First-principles data

crystal	space group	functional	result
trigonal CsRb2I3	P-3m1, trigonal	PBEsol	conventional cell volume (6 atoms) 305.6 Å³
rhombohedral BaCaZn2	R3m, rhombohedral	HSE06	conventional cell volume (hexagonal axes) 419.3 Å³; number of formula units Z 3
trigonal CaMg5P4	P-3m1, trigonal	r2SCAN	conventional cell volume (10 atoms) 204.9 Å³
monoclinic SrBe6ON4	C2/c, monoclinic	r2SCAN	unit cell volume (Z = 4) 397.9 Å³